First-principles data

When Be6SiC4 (P-42m) is calculated with r2SCAN, the unit cell volume (Z = 1) is 82.50 Å³ and the volume per atom is 7.500 Å³.

When MgMo2O7 (magnesium dimolybdate) (P-1) is calculated with r2SCAN, the unit cell volume is 127.8 Å³ and the number of atoms in the cell is 10.

When B2SbN (P-4m2) is calculated with PBEsol, the unit cell volume (Z = 1) is 47.23 Å³.

When Th2Co2Tl (P4/mbm) is calculated with r2SCAN, the unit cell volume is 209.8 Å³ and the number of formula units Z is 2.

We ran r2SCAN on Lu2NiGa (P4/mmm) and found that its unit cell volume (Z = 1) is 77.54 Å³.

We ran revPBE on Heusler Ru2HfSn (Fm-3m) and found that its unit cell volume is 271.5 Å³, its number of atoms in the cell is 16 and its volume per atom is 16.97 Å³.

We ran r²SCAN+rVV10 on Pt3Pd4 (R3) and found that its unit cell volume (hexagonal axes) is 311.8 Å³ and its number of atoms in the cell is 21.

We ran MACE-MPA-0 (machine-learned potential) on CuAgBrI (R3m) and found that its unit cell volume (hexagonal axes) is 355.2 Å³ and its number of atoms in the cell is 12.

When C6H6N2O2Te (P-1) is calculated with rVV10, the unit cell volume is 389.5 Å³, the number of formula units Z is 2 and the volume per atom is 11.46 Å³.

We ran r2SCAN on NdZn11 (I4_1/amd) and found that its unit cell volume is 744.0 Å³ and its number of atoms in the cell is 48.

We ran r²SCAN+U+rVV10 on CrC3O6 (R-3) and found that its unit cell volume (hexagonal axes, Z = 6) is 900.0 Å³ and its volume per atom is 15.00 Å³.

We ran r2SCAN on YPt2Ga3 (C2/m) and found that its unit cell volume (Z = 6) is 644.0 Å³.